At the DFT (r2SCAN) level, ZrTiO4 (zirconium titanium oxide) (space group P2_12_12) (remark: signs depend on the cell's orientation) shows a NLO coefficient d14 of 2.45 pm/V.

At the DFT (r2SCAN) level, CsHgBr3 (cesium mercury bromide) (space group P3_121) (remark: signs depend on the cell's orientation) shows a NLO coefficient d11 of 0.01 pm/V.

According to DFT (r2SCAN), half-Heusler NbRhSn (remark: signs depend on the cell's orientation) has a NLO coefficient d14 of 174 pm/V.

According to DFT (r2SCAN), O7STe2 (space group Pmn2_1) (remark: signs depend on the cell's orientation) has a NLO coefficient d33 of 9.05 pm/V, a NLO coefficient d32 of 4.70 pm/V and a NLO coefficient d31 of -1.65 pm/V.

According to DFT (r2SCAN), B3Cd5ClO9 (space group Cm) (remark: signs depend on the cell's orientation) has a NLO coefficient d12 of 2.53 pm/V, a NLO coefficient d11 of -1.92 pm/V, a NLO coefficient d32 of 1.68 pm/V, a NLO coefficient d13 of -1.53 pm/V, a NLO coefficient d31 of -1.36 pm/V and a NLO coefficient d33 of -0.67 pm/V.

At the DFT (r2SCAN) level, 14H-CSi (remark: signs depend on the cell's orientation) shows a NLO coefficient d33 of 10.9 pm/V, a NLO coefficient d31 of -5.69 pm/V and a NLO coefficient d22 of 0.00 pm/V.

At the DFT (r2SCAN) level, BiZnO3 (bismuth zinc oxide) (space group R3) (remark: signs depend on the cell's orientation) shows a NLO coefficient d31 of -24.1 pm/V, a NLO coefficient d22 of 14.4 pm/V, a NLO coefficient d11 of 13.2 pm/V and a NLO coefficient d33 of -8.66 pm/V.

At the DFT (r2SCAN) level, Ge2TeS2 (space group Cc) (remark: signs depend on the cell's orientation) shows a NLO coefficient d12 of -117 pm/V, a NLO coefficient d11 of -22.8 pm/V, a NLO coefficient d13 of 19.3 pm/V, a NLO coefficient d31 of 16.3 pm/V, a NLO coefficient d32 of 10.8 pm/V and a NLO coefficient d33 of 1.14 pm/V.

According to DFT (r2SCAN), MgCdTe2 (space group Amm2) (remark: signs depend on the cell's orientation) has a NLO coefficient d32 of -19.4 pm/V, a NLO coefficient d31 of 18.9 pm/V and a NLO coefficient d33 of -2.15 pm/V.

At the DFT (r2SCAN) level, Zn2SnSe4 (zinc tin selenide) (space group I-42m) (remark: signs depend on the cell's orientation) shows a NLO coefficient d14 of -51.9 pm/V.

According to DFT (r2SCAN), La4O4SeS2 (space group Amm2) (remark: signs depend on the cell's orientation) has a NLO coefficient d31 of -10.1 pm/V, a NLO coefficient d33 of -3.01 pm/V and a NLO coefficient d32 of 0.34 pm/V.

At the DFT (r2SCAN) level, CdZn3S4 (cadmium zinc sulfide) (space group P-43m) (remark: signs depend on the cell's orientation) shows a NLO coefficient d14 of 11.2 pm/V.

At the DFT (r2SCAN) level, Cd4BeTe5 (cadmium beryllium telluride) (space group I-4) (remark: signs depend on the cell's orientation) shows a NLO coefficient d14 of 39.9 pm/V and a NLO coefficient d31 of 31.4 pm/V.

According to DFT (r2SCAN), ZnInAlTe3Se (space group P1) (remark: signs depend on the cell's orientation) has a NLO coefficient d14 of -58.8 pm/V, a NLO coefficient d32 of 17.0 pm/V, a NLO coefficient d22 of 6.83 pm/V, a NLO coefficient d23 of 6.46 pm/V, a NLO coefficient d12 of -3.73 pm/V and a NLO coefficient d31 of -3.24 pm/V.

According to DFT (r2SCAN), half-Heusler CoSnTa (remark: signs depend on the cell's orientation) has a NLO coefficient d14 of 66.9 pm/V.